Calculated properties

With r2SCAN, we obtain for BiPd2F11 (space group I4/mcm) a C11 of 126 GPa, a C12 of 81.9 GPa, a C13 of 60.5 GPa, a C33 of 117 GPa, a C44 of 45.1 GPa and a C66 of 58.1 GPa.